First-principles data

[DFT-r2SCAN] zincblende indium antimonide [F-43m]: unit cell volume = 282.0 Å³, number of atoms in the cell = 8, volume per atom = 35.25 Å³
[DFT-PBEsol] ThCr2Si2-type NpFe2Ge2 (remark: doubtful): unit-cell volume = 152.8 Å³, number of formula units Z = 2, volume per atom = 15.28 Å³